DFT results

Formula, Symmetry, Functional, ⟨V_Bader⟩(C) [Å3], ⟨V_Bader⟩(H) [Å3], ⟨V_Bader⟩(O) [Å3], ⟨V_Bader⟩(N) [Å3]
C10H6N2O2, P-1, r2SCAN+rVV10, 9.6, 6.0, 14.7, 22.5